DFT results

r²SCAN run on trigonal K3Be2PaO6 [P-3m1] finished: ΔE_hull = 54 meV per atom, cohesion energy = 5.53 eV/atom, density = 3.97 g/cc, ΔEf with SOC = -2.743 eV/atom